Simulation summary

| Formula | Space group | Functional | Result |
|---|---|---|---|
| β-quartz silicon dioxide | - | PET-OMAD-S (machine-learned potential) | cell volume V (9 atoms) 124.7 Å³ |
| Hf2SrBaO6 | P4/mmm, tetragonal | r2SCAN | cell volume V 141.3 Å³; number of formula units Z 1 |
| In2B2P3Sb | R3m, rhombohedral | HSE06 | cell volume V (hexagonal axes) 479.3 Å³; number of atoms in the cell 24 |
| CV2 | P-3m1 | AM05 | cell volume V (3 atoms) 31.74 Å³ |
| magnesium thioaluminate (MgAl2S4) | I-4, tetragonal | r2SCAN | cell volume V (Z = 2) 310.1 Å³ |
| SrMgIn2Ga2 | P-3m1 | r2SCAN | cell volume V 146.3 Å³; number of atoms in the cell 6 |
| FeNi2HgN | P4/mmm | OFR2 | cell volume V (Z = 1) 57.46 Å³; volume per atom 11.49 Å³ |
| TaBiSr2O6 | R-3, rhombohedral | optB88-vdW | cell volume V (hexagonal axes) 451.5 Å³; number of atoms in the cell 30 |
| MgDy | Pm-3m, cubic | PBE | cell volume V 54.28 Å³; number of formula units Z 1; volume per atom 27.14 Å³ |
| TiHf4S6Se4 | P3m1, trigonal | BEEF-vdW | cell volume V (15 atoms) 374.4 Å³ |
| Sn8Cu2AuIn | I4/mmm, tetragonal | r2SCAN | cell volume V (Z = 2) 599.8 Å³; volume per atom 24.99 Å³ |
| Li2ZnSnTe4 | I-4 | r²SCAN+rVV10 | cell volume V (16 atoms) 494.9 Å³; volume per atom 30.93 Å³ |
| Ti3Mn5GeO18 | Cm, monoclinic | r2SCAN | cell volume V 547.6 Å³; number of formula units Z 2; volume per atom 10.14 Å³ |
| Y2Ba2TeSe3H2 | Fmmm, orthorhombic | r2SCAN | cell volume V (40 atoms) 1111 Å³ |
| PdTeS | Pca21, orthorhombic | PBEsol | cell volume V 256.1 Å³; number of atoms in the cell 12 |
| Nb3Pt5 | P4/mmm | PBEsol | cell volume V 125.3 Å³; number of formula units Z 1 |
| K3NaTe2O6 | P-3 | PBEsol | cell volume V 216.2 Å³; number of atoms in the cell 12 |
| V2CuTe4 | C2/m, monoclinic | HSE06 | cell volume V (Z = 2) 328.9 Å³ |
| SnAu7 | Fm-3m, cubic | WC | cell volume V (32 atoms) 576.2 Å³; volume per atom 18.01 Å³ |
| Sn2Hf2PI | P4mm, tetragonal | PBE | cell volume V 136.9 Å³; number of atoms in the cell 6 |
| MgPd4Zn2Ga | P4/mmm | PBEsol | cell volume V 113.9 Å³; number of atoms in the cell 8 |
| HfZnN2 | P3m1, trigonal | PBE | cell volume V (Z = 1) 49.24 Å³; volume per atom 12.31 Å³ |
| SnCoGe | F-43m, cubic | r2SCAN | cell volume V 204.5 Å³; number of formula units Z 4; volume per atom 17.04 Å³ |
| PtRh2Ru | I-4m2, tetragonal | HSE06 | cell volume V (Z = 2) 110.2 Å³; volume per atom 13.78 Å³ |